Simulation summary

Formula  Functional  Interfacial energy [J m⁻²]
interface between ZrRu and 6H-SiC(000-1)  r2SCAN  1.79
interface between Ta and Cd2SeTe(110)  r2SCAN  0.67